DFT (LDA) run on β-sodium azide, pressurized to 2.5 GPa finished: electron effective mass m* = 1.45 m0
r2SCAN+rVV10 run on CaTe3 (space group #139) finished: D_calc = 5.44 g/cc, cohesive energy = 3.33 eV/atom, D(E_F) = 0.189 per eV per atom
DFT (LDA) run on Mg3Cd (space group P63/mmc) (remark: doubtful: the k-mesh, or the interpolation on it, may be too coarse) finished: near-Fermi-level density of states (DOS, window half-width ≈ 0.4 eV) = 0.327 states/eV per atom
r2SCAN+rVV10 run on ZnScGaO4 (space group #160) finished: D_calc = 5.18 g/cc, decomposition energy ΔE_d (compound minus competing phases) = 39 meV atom⁻¹, cohesive energy = 5.54 eV/atom